{"compound": "SbOF", "space_group": "P21/c", "method": "PBE+D3", "theoretical density [g/cc]": 5.25}
{"compound": "TbPdP", "space_group": "P6₃/mmc", "method": "r2SCAN meta-GGA", "theoretical density [g/cc]": 8.70, "ΔE vs. competing phases [meV per atom]": 6, "total density of states (TDOS) at E_F [per eV per atom]": 0.30}
{"compound": "CsMn₂P₂", "space_group": "I4/mmm", "method": "r2SCAN meta-GGA", "theoretical density [g/cc]": 4.14, "ΔE vs. competing phases [meV per atom]": -27, "energy of cohesion [eV/atom]": 3.46, "total density of states (TDOS) at E_F [per eV per atom]": 0.78}
{"compound": "BiThTe₂", "space_group": "C2/m", "method": "r2SCAN+rVV10", "theoretical density [g/cc]": 8.05, "energy of cohesion [eV/atom]": 4.39, "total density of states (TDOS) at E_F [per eV per atom]": 0.261}